Calculated properties

formula, case, method, remark, result
B-tantalum pentoxide, B_i center, r²SCAN with HSE06 band edges, further charges may be stable, mean phonon energy (hole capture at charge +2) 95 meV
4H-silicon carbide, Co_i center, DD-RSH-CAM, -, mean phonon energy (hole capture at charge 0) 83 meV